When the (100) surface of half-Heusler YPdSb in F-43m (ending in half a plane of Pd over YSb, from the bulk band edges) is calculated with DFT (r2SCAN), the surface IP is 3.64 eV.
When a (10-11)-oriented layered hexagonal MoMgN2 surface (outermost layer half a layer of Mg, subsurface Mo, from the bulk band edges) is calculated with DFT (r2SCAN), the surface IP is 3.44 eV.